We ran GGA-PBEsol on Ga3AlSb4 (Cm, no. 8) ((001) plane strained biaxially by -1.2%) and found that its distance from Sb to its farthest first-shell neighbor is 2.660 Å and its strain along the (001) plane normal is 0.932 %.